Simulation summary

formula; space group; theory; result
monoclinic C₇H₅IO₂; P2₁, monoclinic; r2SCAN+D3(BJ); "volume of the conventional unit cell 351.5 Å³; number of atoms in the cell 30"
tetragonal Cu₈Al; I4/mmm, tetragonal; DFT-r2SCAN; "unit cell volume 211.0 Å³; number of formula units Z 2"
Ti2PdNiSi4; Pm; PET-OMat-S (machine-learned potential); volume of the unit cell (8 atoms) 117.4 Å³
tetragonal MnCo₂CuN; P4/mmm, tetragonal; DFT-r2SCAN; "cell volume 54.02 Å³; number of formula units Z 1"
tetragonal Sr₂SnTiO₆; P4/mmm, tetragonal; MACE-MPA-0 (machine-learned potential); unit cell volume (10 atoms) 130.4 Å³
orthorhombic Mg₅Rh₆Bi; Cmmm, orthorhombic; PET-OMAD-S (machine-learned potential); "volume of the conventional unit cell (24 atoms) 364.9 Å³; volume per atom 15.20 Å³"
tetragonal YZnAsO; P4/nmm, tetragonal; r2SCAN+rVV10; "unit cell volume 135.9 Å³; number of formula units Z 2; volume per atom 16.99 Å³"
BiAsO4; I41/a; r2SCANh; "cell volume V 301.1 Å³; number of atoms in the cell 24"
triclinic CsSnTeS₂; P1, triclinic; MS-B86bl; "volume of the unit cell (Z = 2) 409.1 Å³; volume per atom 40.91 Å³"
rhombohedral RbLaHf₂O₆; R3, rhombohedral; HSEsol; "unit cell volume (hexagonal axes, Z = 3) 411.6 Å³; volume per atom 13.72 Å³"
cubic NiSn₂; Fm3̄m, cubic; r2SCAN-L; "volume of the conventional unit cell 245.0 Å³; number of formula units Z 4; volume per atom 20.42 Å³"
orthorhombic BiSbS₃; Pnma, orthorhombic; DFT-r2SCAN; "cell volume (20 atoms) 523.0 Å³; volume per atom 26.15 Å³"
C15 TaV₂; -; DFT-r2SCAN; unit cell volume (Z = 8) 357.7 Å³
monoclinic AgTi₆Nb₃O₂₀; C2, monoclinic; DFT-HSE06; "unit cell volume 729.0 Å³; number of formula units Z 2"
tetragonal NiRu; P4/mmm, tetragonal; DFT-PBEsol; volume of the conventional unit cell (2 atoms) 23.85 Å³
Mn3Ir; P4/mmm; DFT-r2SCAN; "unit-cell volume 55.56 Å³; number of formula units Z 1"